At the DFT-r2SCAN level, orthorhombic HfTa2Si (#63) shows a 5d-projected electron count per Hf site in the occupied bands of 3.1, a band center ε_5d − EF of occupied Hf states of -1.86 eV, a 5d-projected electron count per Ta site in the occupied bands of 4.0, a band center ε_5d − EF of occupied Ta states of -2.00 eV, a 3p-projected electron count per Si site in the occupied bands of 3.0 and a band center ε_3p − EF of occupied Si states of -3.50 eV.